{"compound": "3C-SiC", "space_group": "F-43m", "system": "electrons", "method": "PBEsol on HSE06 bands", "remark": "The power factor isn't converged with the carriers' mesh of wavevectors", "all-valley density-of-states mass m_DOS at 300 K [m₀]": 0.66, "effective DOS at 300 K [×10¹⁹ per cm³]": 1.3, "modelled thermoelectric power at 1 × 10¹⁸ carriers/cm³ and 300 K [uV/K]": -390, "PF_max (model, 300 K) [μW/(cm K²)]": 140, "electronic dielectric constant": 6.30, "low-frequency dielectric constant ε(0)": 9.6}
{"compound": "InAl₃AsSb₃", "space_group": "Amm2", "method": "PET-OMat-S (machine-learned potential)", "Debye temperature from elastic wave velocities [K]": 262.7}
{"compound": "LaPtGa4", "space_group": "Cmcm", "method": "DFT (r2SCAN)", "mean atomic volume [Å³/atom]": 19.4}
{"compound": "AlB2-type BaGa2", "space_group": "P6/mmm", "system": "(0001) surface", "method": "r2SCAN+rVV10", "vacuum work function [eV]": 1.64}
{"compound": "tetragonal yttrium niobate", "space_group": "I4₁/a", "method": "hybrid DFT (HSE06)", "theoretical energy gap [eV]": 5.45, "measured": "YNbO4 (C2/c): optical gap 4.4 eV (luminescence excitation spectrum)"}
{"compound": "Pd-Zn compound Pd₂Zn", "space_group": "I4/mmm", "method": "DFT (r2SCAN)", "elastic stiffness C11 [GPa]": 227, "elastic stiffness C12 [GPa]": 117, "elastic stiffness C13 [GPa]": 153, "elastic stiffness C33 [GPa]": 200, "elastic stiffness C44 [GPa]": 88.0, "elastic stiffness C66 [GPa]": 64.5}
{"compound": "Th3P4-type La₃Te₄", "method": "r2SCAN+rVV10", "plasma energy ħω_p [eV]": 2.06, "root-mean-square Fermi velocity [×10⁵ m/s]": 2.37, "product of resistivity and mean free path [×10⁻¹⁶ Ω m²]": 29.1}
{"compound": "Li₂IrSi₃ (lithium iridium silicide)", "space_group": "P6₃/mmc", "method": "PBEsol with spin–orbit coupling", "a-axis resistivity at 300 K [μΩ-cm]": 46, "ρc(300 K) [μΩ-cm]": 24}
{"compound": "CsInI₂ (cesium indium iodide)", "space_group": "P2₁/m", "method": "r2SCAN+rVV10", "mass density [g/cm3]": 4.61, "energy above the lowest-energy combination of other phases [meV/atom]": 30, "cohesive energy per atom [eV per atom]": 2.70}
{"compound": "Na₂PaMoO₆ (sodium protactinium molybdenum oxide)", "space_group": "C2/m", "method": "DFT (r2SCAN)", "largest sphere-integrated spin magnetisation [μ_B]": 0.46}
{"compound": "ScMoO4F", "space_group": "C2/m", "method": "DFT (r2SCAN)", "mass density [g/cm3]": 3.19}
{"compound": "In₂TeS₅", "space_group": "P1", "method": "r2SCAN+rVV10 and r2SCAN", "remark": "signs depend on the cell's orientation", "e11 coefficient [C/m²]": 0.73, "e12 coefficient [C/m²]": -0.14, "e13 coefficient [C/m²]": 0.51, "e14 coefficient [C/m²]": 0.02, "e15 coefficient [C/m²]": -0.19, "e16 coefficient [C/m²]": -0.10}
{"compound": "SrGe₂O₃S₂", "space_group": "P2₁/c", "method": "hybrid DFT (HSE06)", "theoretical lowest direct bandgap [eV]": 3.87, "theoretical band gap including spin-orbit coupling [eV]": 3.84, "measured": "SrGe2O3S2 (monoclinic): band gap 3.73 eV"}
{"compound": "Pt3Ni", "system": "(100) film, about 8 Å thick, with Co for the outermost Ni", "method": "PBEsol+DMFT", "long-time d-shell moment in the paramagnet (maximum over sites) [μ_B]": 1.821, "highest instantaneous on-site magnetic moment of the d electrons [μ_B]": 1.978}
{"compound": "Nb–Ge(111) interface", "method": "r2SCAN with HSE06 band edges", "ΦBn [eV]": 0.60, "ΦBp [eV]": 0.05}
{"compound": "Sc-Cu-Ag compound Sc₄CuAg₃", "space_group": "P4/mmm", "method": "DFT (r2SCAN)", "DOS(EF) [per eV per atom]": 0.67}
{"compound": "HfZrO4", "space_group": "Pc", "system": "Y on Hf's site next to interstitial H, an ordered alloy", "method": "hybrid DFT (HSE06)", "pairing energy (EF at midgap, energy cost of separating the pair) [eV]": 0.24, "pairing energy (EF at the CBM, energy cost of separating the pair) [eV]": 0.22, "pairing energy (neutral defects, energy cost of separating the pair) [eV]": 4.89}
{"compound": "Np₃S₅ (neptunium sulfide)", "space_group": "Pnma", "method": "DFT (r2SCAN)", "energy above the convex hull [meV/atom]": 0.0, "cohesive energy per atom [eV per atom]": 5.59, "mass density [g/cm3]": 8.06, "energy of formation including the spin-orbit interaction [eV per atom]": -2.064}
{"compound": "Fe-Ru-Al compound FeRu₂Al₃", "space_group": "P4/mmm", "method": "DFT (r2SCAN)", "mean atomic volume [Å³/atom]": 13.2}
{"compound": "Y₂Si₃ (yttrium silicide)", "space_group": "Fdd2", "system": "lattice parameters set to Sc₂Si₃ values", "method": "vdW-DF-cx", "theoretical energy gap [eV]": 0.00}
{"compound": "BaGeB₂Se₆", "space_group": "P1", "method": "DFT (r2SCAN)", "frequency of the strongest IR mode [cm^-1]": 521, "maximum IR mode intensity [km/mol]": 520, "sum of IR intensities [km/mol]": 2526, "highest LO frequency of the IR-active modes [cm^-1]": 628}
{"compound": "ZnInAlS4", "space_group": "I-4", "system": "+1.5% biaxial strain in the (100) plane", "method": "r2SCAN+D3(BJ)-ATM", "average high-frequency dielectric constant": 5.070, "n_avg (long-wavelength limit, mean over directions)": 2.252}
{"compound": "Mo-Fe-Pt compound MoFe₂Pt₃", "space_group": "P4/mmm", "system": "(001) in-plane biaxial strain of -2.4%", "method": "DFT (LDA)", "electronic DOS in a window of about ±0.2 eV centered on the Fermi energy [states/eV per atom]": 0.772, "spin polarisation of the electronic states near the Fermi level [%]": -3.51, "maximum site-projected spin moment [μ_B]": 2.655}
{"compound": "C₁₀H₆Te₂", "space_group": "P-1", "method": "r2SCAN with spin–orbit coupling", "SOC-corrected r2SCAN band gap [eV]": 2.08}
{"compound": "Rb₂(O₂)(OH)", "space_group": "Fmmm", "method": "DFT (r2SCAN)", "mean atomic volume [Å³/atom]": 17.2}
{"compound": "La-Mg-Sn compound LaMgSn", "space_group": "P4/nmm", "method": "DFT (r2SCAN)", "ε2 at 3 eV excluding the intraband (Drude) term": 18, "ε2 at 5 eV excluding the intraband (Drude) term": 7.8}
{"compound": "LiTlSe₂ (lithium thallium selenide)", "space_group": "I-42d", "method": "r2SCAN+rVV10", "conduction-band effective mass [m₀]": 0.23}
{"compound": "IrSb2", "space_group": "Fm-3m", "method": "RPA@r2SCAN", "E_form [eV per atom]": -0.18}
{"compound": "C₁₀H₁₅Br₂Cl₃O", "space_group": "P2₁", "method": "hybrid DFT (HSE06)", "theoretical energy gap [eV]": 5.26}
{"compound": "Tl₂UPuBr₈ (thallium uranium plutonium bromide)", "space_group": "P2/m", "method": "r2SCAN+U", "U spin moment magnitude (with SOC) [μ_B]": 2.65, "Pu spin moment magnitude (with SOC) [μ_B]": 4.63}
{"compound": "strontium aluminum niobate (Sr₂AlNbO₆)", "space_group": "I4/m", "system": "uniaxial strain ε = +2.4% along [110]", "method": "DFT (PBEsol)", "frequency of the lowest Γ-point optical mode (negative values denote imaginary frequencies) [cm^-1]": -70.13, "average high-frequency dielectric constant": 4.637, "n_avg (long-wavelength limit, mean over directions)": 2.153}
{"compound": "MgIn2GeN4", "space_group": "I-42m", "method": "DFT (r2SCAN)", "main Raman peak position [cm^-1]": 515, "% of total integrated Raman intensity in the dominant peak": 45, "scattering efficiency of the strongest Raman line [×10⁻⁹ per cm per sr]": 330, "combined scattering efficiency of all Raman-active modes [×10⁻⁹ per cm per sr]": 750, "average electronic dielectric constant": 6.08}